DFT results

| Crystal | Symmetry | Functional | Remark | BaAgI3–BaAgBr3 mixing energy (C2/m endmembers as reference) [meV per atom] |
|---|---|---|---|---|
| monoclinic BaAgIBr2 | C2/m, No. 12 | DFT-HSE06 | doubtful: it includes the strain energy of another functional's geometry | 13.77 |